rhombohedral ordered SnZnS0.5Se1.5 (space group R3m, No. 160)
functional: r²SCAN
formation energy: -0.53 eV/atom

NaAgPtF6 (space group P312)
functional: r2SCAN+D3(BJ)-ATM
remark: doubtful: it includes the strain energy of another functional's geometry
formation energy: -1.84 eV/atom

rhombohedral ordered Cd0.4Zn0.6Se0.4Te0.6 (space group R3m, No. 160)
functional: r²SCAN
formation energy: -0.63 eV/atom

LaRuIrB2 (space group I-4m2)
functional: GGA-PBEsol
formation energy: -0.59 eV/atom

rhombohedral Pb4Zn3Se7 (space group R3m, No. 160)
functional: GGA-PBEsol
formation energy: -0.44 eV/atom

orthorhombic Cu2O(AsO4) (space group Pnnm, No. 58)
functional: r²SCAN
formation energy: -0.93 eV/atom

monoclinic NiFe(PO4)2 (space group P2_1/m, No. 11)
functional: r2SCAN+U
formation energy: -1.98 eV/atom

rhombohedral Rb2Zn3RuF12 (space group R-3m, No. 166)
functional: r²SCAN
formation energy: -2.54 eV/atom

monoclinic K2ThSnS4 (space group P2/m, No. 10)
functional: r2SCAN+SOC
formation energy: -1.60 eV/atom

monoclinic Cs2UI4Cl2 (space group C2/m, No. 12)
functional: r2SCAN+U
formation energy: -1.74 eV/atom

orthorhombic Fe9SnSi2 (space group Immm, No. 71)
functional: GGA-PBEsol
formation energy: -0.21 eV/atom

triclinic RbSrFe2Br8 (space group P1, No. 1)
functional: r2SCAN+U+rVV10
formation energy: -1.33 eV/atom

monoclinic Ca3EuP2Br2 (space group Pm, No. 6)
functional: GGA-PBEsol
formation energy: -1.64 eV/atom

half-Heusler YPdSb (space group F-43m, No. 216)
functional: RPA@r2SCAN
formation energy: -1.26 eV/atom

EuCdGeS4 (space group Ama2)
functional: r2SCAN+D4
formation energy: -1.16 eV/atom

CaFeP (space group P4/nmm)
functional: r2SCAN+rVV10
formation energy: -0.79 eV/atom

rhombohedral Hf2NiGa3 (space group R-3m, No. 166)
functional: GGA-PBEsol
formation energy: -0.53 eV/atom

monoclinic Co3Pt7 (space group C2/m, No. 12)
functional: r²SCAN
formation energy: -0.12 eV/atom

orthorhombic Ba3PbTe4 (space group Cmcm, No. 63)
functional: r2SCAN+rVV10
formation energy: -1.68 eV/atom

Mg2IrAl3 (space group R-3m)
functional: HSE
remark: doubtful: it includes the strain energy of another functional's geometry
formation energy: -0.46 eV/atom

hexagonal ordered Hf2Sn0.5Ge0.5N (space group P-6m2, No. 187)
functional: r²SCAN
formation energy: -1.14 eV/atom

rhombohedral Zn3InBiSe6 (space group R3, No. 146)
functional: SevenNet-0 (machine-learned potential)
formation energy: -0.56 eV/atom

tetragonal ordered InI0.8Cl0.2 (space group I4, No. 79)
functional: r2SCAN+rVV10
formation energy: -0.57 eV/atom

trigonal MgAg2ZnGa (space group P3m1, No. 156)
functional: r²SCAN
formation energy: -0.05 eV/atom

hexagonal ScAlB4 (space group P6/mmm, No. 191)
functional: r2SCAN+rVV10
formation energy: -0.49 eV/atom

RuIrGaGe (space group F-43m)
functional: r²SCAN
formation energy: -0.30 eV/atom

rhombohedral Cs2MgNiBr6 (space group R-3m, No. 166)
functional: r2SCAN+U+rVV10
formation energy: -1.56 eV/atom

orthorhombic Rh2CuAl3 (space group Cmmm, No. 65)
functional: r²SCAN
formation energy: -0.84 eV/atom

Pd2SO (space group Fmmm)
functional: r²SCAN
formation energy: -0.47 eV/atom

rhombohedral Ag6(TeO6)(O2) (space group R-3, No. 148)
functional: r²SCAN
formation energy: -0.38 eV/atom

gamma-copper monoiodide (space group F-43m, No. 216)
functional: r²SCAN
formation energy: -0.19 eV/atom
measured: formation enthalpy -67.8 kJ/mol (298.15 K)

Hf15In4Al (space group P4/mmm)
functional: r²SCAN
formation energy: -0.20 eV/atom